{"compound": "Ag2 Ir1 Y3", "space_group": "Cmmm", "method": "r2SCAN", "imaginary part of the interband dielectric function at 0.5 eV": 75, "imaginary part of the interband dielectric function at 0.75 eV": 30, "imaginary part of the interband dielectric function at 1 eV": 17, "imaginary part of the interband dielectric function at 1.25 eV": 13, "imaginary part of the interband dielectric function at 1.5 eV": 9.7, "imaginary part of the interband dielectric function at 2 eV": 9.5}
{"compound": "Ag1 Mo1 Pd2", "space_group": "P4/mmm", "method": "r2SCAN", "imaginary part of the interband dielectric function at 3 eV": 17, "imaginary part of the interband dielectric function at 5 eV": 6.5}
{"compound": "Ba1 Ga7", "space_group": "C2/m", "method": "r2SCAN", "imaginary part of the interband dielectric function at 3 eV": 19, "imaginary part of the interband dielectric function at 5 eV": 3.8}
{"compound": "Ag2 In2 La1", "space_group": "I4/mmm", "method": "r2SCAN", "imaginary part of the interband dielectric function at 0.5 eV": 42, "imaginary part of the interband dielectric function at 0.75 eV": 35, "imaginary part of the interband dielectric function at 1 eV": 23, "imaginary part of the interband dielectric function at 1.25 eV": 15, "imaginary part of the interband dielectric function at 1.5 eV": 14, "imaginary part of the interband dielectric function at 2 eV": 13}